DFT results

DFT (r2SCAN) gives Ti₆NiTe₂ (titanium nickel telluride) (P6̄2m) a Bader partial charge averaged over Ti sites of 0.98 e, a Bader partial charge averaged over Ni sites of -2.30 e and a Bader partial charge averaged over Te sites of -1.79 e.